Computed values

## BiCdIO2 (Cc)
r2SCAN+rVV10 results
mass density: 7.46 g/cc
cohesive energy Ec: 3.38 eV atom⁻¹

## Au3BiS3 (R-3c)
r2SCAN+D4 results
mass density: 8.88 g/cc
energy above the convex hull of competing phases: 57 meV atom⁻¹
electronic DOS g(EF): 0.01 per eV per atom

## H4InNaO4 (P1)
DFT (PBEsol) results
mass density: 3.60 g/cc

## At4RaSr (Pm)
DFT (r2SCAN) results
mass density: 6.16 g/cc
energy above the convex hull of competing phases: 30 meV atom⁻¹

## FeTiO3 (Immm)
r2SCAN+U results
mass density: 4.87 g/cc
energy above the convex hull of competing phases: 117 meV atom⁻¹
observed: FeTiO3 (rhombohedral, R-3): density 4.72 g/cm³ (298 K)

## LaNi3Pt2 (Cmmm)
DFT (r2SCAN) results
mass density: 12.31 g/cc
energy above the convex hull of competing phases: -17 meV atom⁻¹
cohesive energy Ec: 5.48 eV atom⁻¹
electronic DOS g(EF): 0.64 per eV per atom

## RbTlTeO3 (P21/c)
r2SCAN+rVV10 results
mass density: 6.22 g/cc
cohesive energy Ec: 3.71 eV atom⁻¹

## Fe2K3NaO8 (P-3m1)
r2SCAN+U results
mass density: 2.92 g/cc
energy above the convex hull of competing phases: 87 meV atom⁻¹

## SrPbAlNbO6 (Imm2)
DFT (r2SCAN) results
mass density: 6.25 g/cc
energy above the convex hull of competing phases: 288 meV atom⁻¹
cohesive energy Ec: 5.73 eV atom⁻¹

## BN2Rb3 (C2/c)
DFT (r2SCAN) results
mass density: 3.79 g/cc
energy above the convex hull of competing phases: 17 meV atom⁻¹
cohesive energy Ec: 3.49 eV atom⁻¹

## BBaF5 (P3)
r2SCAN+rVV10 results
mass density: 4.29 g/cc
energy above the convex hull of competing phases: 47 meV atom⁻¹
cohesive energy Ec: 5.50 eV atom⁻¹

## Nb4O5 (P4_2/nmc)
DFT (r2SCAN) results
mass density: 7.02 g/cc
energy above the convex hull of competing phases: 1 meV atom⁻¹
cohesive energy Ec: 6.85 eV atom⁻¹

## CdNaSb (Pnma)
r2SCAN+rVV10 results
mass density: 5.39 g/cc
cohesive energy Ec: 2.18 eV atom⁻¹

## O6PaTh2 (I4/mmm)
DFT (r2SCAN) results
mass density: 10.17 g/cc
energy above the convex hull of competing phases: 13 meV atom⁻¹
cohesive energy Ec: 7.98 eV atom⁻¹
electronic DOS g(EF): 0.16 per eV per atom

## BPt6Rh2 (Fm-3m)
DFT (PBE) results
mass density: 17.45 g/cc
energy above the convex hull of competing phases: 86 meV atom⁻¹
cohesive energy Ec: 5.67 eV atom⁻¹
electronic DOS g(EF): 1.61 per eV per atom

## BaRhSbF (P4/nmm)
DFT (r2SCAN) results
mass density: 6.88 g/cc
cohesive energy Ec: 4.81 eV atom⁻¹
electronic DOS g(EF): 0.354 per eV per atom